Computed values

* tantalum dioxide (space group P2_1/c), temperature: 300: Boltzmann equation in PET-MAD, on a structure that the potential relaxed and DFT didn't mean phonon thermal conductivity κph at 300 K from the Peierls-Boltzmann equation with a learned interatomic potential 8.95 W/(m·K), κL along the highest-κL direction (BTE, MLIP, 300 K) 11.00 W/(m·K), lowest principal lattice thermal conductivity (LTC) at 300 K from a phonon BTE calculation with a machine learning potential (MLP) 7.63 W/(m·K), MLIP-based Boltzmann-transport lattice thermal conductivity anisotropy (highest/lowest direction) at 300 K 1.44, direction-averaged LTC in the isotopically pure limit at 300 K (MLP-based phonon BTE) 8.96 W/(m·K), average phonon broadening relative to mode frequency at 300 K from the BTE with a machine-learning force field 1.8 %
* CuK2P (space group Cmcm), temperature: 300: Boltzmann equation in PET-OMAD (on a structure that the potential relaxed and DFT didn't) mean phonon thermal conductivity κph at 300 K from the Peierls-Boltzmann equation with a learned interatomic potential 1.70 W/(m·K), κL along the highest-κL direction (BTE, MLIP, 300 K) 1.80 W/(m·K), lowest principal lattice thermal conductivity (LTC) at 300 K from a phonon BTE calculation with a machine learning potential (MLP) 1.50 W/(m·K), MLIP-based Boltzmann-transport lattice thermal conductivity anisotropy (highest/lowest direction) at 300 K 1.26, direction-averaged LTC in the isotopically pure limit at 300 K (MLP-based phonon BTE) 1.70 W/(m·K), average phonon broadening relative to mode frequency at 300 K from the BTE with a machine-learning force field 3.8 %